Cu3SiTe4 (I-42m, #121) by r²SCAN+rVV10 → bulk modulus 64 GPa
YTiCu (P4/nmm, #129) by MACE-MPA-0 (machine-learned potential) → bulk modulus 65 GPa
Ca3GdTe4 (R-3m, #166) by DFT-r2SCAN → bulk modulus 45 GPa
AgSn2Sb3 (Cc, #9) by DFT-r2SCAN → bulk modulus 44 GPa